First-principles data

| crystal | space group | theory | remark | result |
|---|---|---|---|---|
| yttrium scandium technetium oxide Y8Sc23TcO48 | P2, no. 3 | PBE0 | the magnetic order is undecided | net magnetic moment per formula unit 2.00 μB |
| magnesium hafnium boride Mg2HfB3 | P-3m1, no. 164 | r²SCAN | - | net magnetic moment per formula unit 0.00 μB |
| Li2Sr4MgZn3Ga2N8 | P1, no. 1 | r²SCAN | - | net magnetic moment 0.00 μB per formula unit |
| BaPuO4(OH)·H2O | P-1, no. 2 | r²SCAN | - | magnetic moment 0.00 μB per formula unit |
| Na2MgMn2P2F2 | Cmce, no. 64 | r²SCAN | - | net magnetic moment per formula unit 0.00 μB |
| potassium platinum oxide KPt3O6 | Cmmm, no. 65 | r²SCAN | - | net magnetic moment 0.63 μB per formula unit |
| PdSb6P | R-3m | LDA | - | net magnetic moment 0.00 μB per formula unit |
| potassium neptunium plutonium telluride K3Np2PuTe6 | C2/m, no. 12 | r2SCAN+rVV10 | - | total spin moment per formula unit 13.00 μB |
| FeIr2 intermetallic | P-3m1, no. 164 | MGGAC | other calculations of this phase find no net moment | magnetic moment 3.11 μB per formula unit |
| VSSe | P3m1, no. 156 | PBE+D3(BJ) | doubtful | magnetic moment per formula unit 0.43 μB |
| BaBiS2F | P4/nmm, no. 129 | HSE06+D3 | - | magnetic moment 0.00 μB per formula unit |
| MgMn5Te6 | P3m1 | r²SCAN | another spin order may be lower | total magnetic moment per formula unit 25.00 μB |